Simulation summary

Task: estimate the PET-OMAD-S (machine-learned potential) result for rhombohedral InGaO<sub>2</sub> (space group R-3m).
Answer: S(298.15 K) 91.96 J/(mol K)

As measured, BN (hexagonal, P63/mmc) at ambient pressure has a standard entropy of 14.8 J/(mol K) (298 K).
Q: What does GGA-PBEsol give for w-BN (at 8 gigapascals)?
A: The S(298.15 K) is 6.556 J/(mol K).

Measurements on MgF2 (P42/mnm) find a standard entropy of 57.2 J/(mol K) (rutile, 298 K).
Q: What does GGA-PBEsol give for rutile MgF2 (space group P42/mnm)?
A: The S(298.15 K) is 58.38 J/(mol K).

Q: What does GGA-PBEsol give for VAs (space group P63/mmc)?
A: The S(298.15 K) is 52.78 J/(mol K).